First-principles data

formula, space group, case, functional, remark, result
palmierite-type Ba3V2O8, -, "Cl_O center, 6c site (0, 0, 0.33)", r2SCAN with HSE06 band edges, further charges may be stable, (1+/0) thermodynamic transition level above the valence band edge 3.58 eV; (1+/0) thermodynamic transition level below the conduction band edge 1.80 eV
Cu2ZnSnSeS3, P1, Li on Zn's site, hybrid DFT (HSE06), -, (0/1−) thermodynamic transition level above the valence band edge 0.06 eV; (0/1−) thermodynamic transition level below the conduction band edge 1.10 eV
wurtzite ZnTe, P63mc, In on Zn's site, DD-RSH-CAM, -, (1+/1−) thermodynamic transition level above the valence band edge 2.05 eV; (1+/1−) thermodynamic transition level below the conduction band edge 0.79 eV
K3BAs2, C2/c, O_As center, r2SCAN+rVV10 with HSE06 band edges, -, (1+/0) thermodynamic transition level above the valence band edge 1.71 eV; (1+/0) thermodynamic transition level below the conduction band edge 0.40 eV; (0/1−) thermodynamic transition level above the valence band edge 1.93 eV; (0/1−) thermodynamic transition level below the conduction band edge 0.17 eV
reidite (ZrSiO4), I4_1/a, N_O center, r2SCAN with HSE06 band edges, further charges may be stable, (0/1−) thermodynamic transition level above the valence band edge 2.56 eV; (0/1−) thermodynamic transition level below the conduction band edge 3.42 eV
Ag2GeTeS2, Imm2, N_S center, r2SCAN+rVV10 with HSE06 band edges, -, (0/1−) thermodynamic transition level above the valence band edge 0.41 eV; (0/1−) thermodynamic transition level below the conduction band edge 0.57 eV
SrLaGa3O7, Cmm2, Zr on La's site, r2SCAN with HSE06 band edges, -, (1+/1−) thermodynamic transition level above the valence band edge 4.30 eV; (1+/1−) thermodynamic transition level below the conduction band edge 0.74 eV
LiAsF6, R-3, F_i center, r2SCAN with HSE06 band edges, -, (1+/0) thermodynamic transition level above the valence band edge 1.57 eV; (1+/0) thermodynamic transition level below the conduction band edge 6.81 eV; (0/1−) thermodynamic transition level above the valence band edge 4.83 eV; (0/1−) thermodynamic transition level below the conduction band edge 3.55 eV